PBEsol gives RhCa3O6 (Fm-3m) a unit cell volume (Z = 4) of 523.7 Å³ and a volume per atom of 13.09 Å³.